DFT results

3C-Ag by GGA-PBE => unit cell volume (4 atoms) 71.32 Å³, volume per atom 17.83 Å³